At the r²SCAN level, Sc3BN [R-3m] (remark: the magnetic order is undecided) shows a maximum local moment m_max of 0.09 μ_B, a saturation magnetization of 0.03 T, a magnitude of the spin polarization at the Fermi level of 3 % and an E(lowest non-FM order) − E(FM) of 1 meV per magnetic atom. At the r2SCAN+rVV10 level, Ru₂VO₇ [P2₁/c, No. 14] shows a maximum local moment m_max of 1.11 μ_B, a saturation magnetization of 0.00 T and an E(lowest non-FM order) − E(FM) of -85 meV per magnetic atom. According to r²SCAN, Co6InN3 [Pmm2] (remark: the magnetic order is undecided) has a maximum local moment m_max of 2.08 μ_B, a saturation magnetization of 0.81 T, a magnitude of the spin polarization at the Fermi level of 50 % and an E(lowest non-FM order) − E(FM) of 0.0 meV per magnetic atom. At the r2SCAN+U level, Al₂V₂O₇ [C2/c, No. 15] (remark: the magnetic order is undecided) shows a maximum local moment m_max of 0.77 μ_B, a saturation magnetization of 0.19 T and an E(lowest non-FM order) − E(FM) of 0.0 meV per magnetic atom. At the r2SCAN+U+rVV10 level, Ti₃Ge₇WTcF₃₂ [Cm, No. 8] (remark: the magnetic order is undecided) shows a maximum local moment m_max of 3.54 μ_B, a saturation magnetization of 0.05 T and an E(lowest non-FM order) − E(FM) of -2 meV per magnetic atom. At the r²SCAN level, BaMoAgP₃ [P2₁/m, No. 11] shows a maximum local moment m_max of 0.92 μ_B, a saturation magnetization of 0.00 T and an E(lowest non-FM order) − E(FM) of -44 meV per magnetic atom. According to r²SCAN, LiMnCuGa [F4̄3m, No. 216] has a maximum local moment m_max of 3.94 μ_B, a saturation magnetization of 0.89 T, a magnitude of the spin polarization at the Fermi level of 52 % and an E(lowest non-FM order) − E(FM) of 120 meV per magnetic atom. According to r²SCAN, hexagonal perovskite Ba₃CaRu₂O₉ has a maximum local moment m_max of 1.41 μ_B and a saturation magnetization of 0.00 T. According to r²SCAN, CmCo₃B₂ [P6/mmm, No. 191] has a maximum local moment m_max of 6.65 μ_B, a saturation magnetization of 0.00 T, a magnitude of the spin polarization at the Fermi level of 0.00 % and an E(lowest non-FM order) − E(FM) of -4 meV per magnetic atom. At the r²SCAN level, MnNi3Ge2 [P63/mmc] shows a maximum local moment m_max of 3.86 μ_B, a saturation magnetization of 0.00 T, a magnitude of the spin polarization at the Fermi level of 0.00 % and an E(lowest non-FM order) − E(FM) of -15 meV per magnetic atom. At the r²SCAN level, DyCr₆Ge₆ [Amm2, No. 38] (remark: 4f moments left out) shows a maximum local moment m_max of 2.82 μ_B, a saturation magnetization of 0.00 T, a magnitude of the spin polarization at the Fermi level of 0.00 % and an E(lowest non-FM order) − E(FM) of -244 meV per magnetic atom. According to r2SCAN+U, MgNiPdO₄ [P2/m, No. 10] has a maximum local moment m_max of 1.72 μ_B, a saturation magnetization of 0.00 T and an E(lowest non-FM order) − E(FM) of -4 meV per magnetic atom.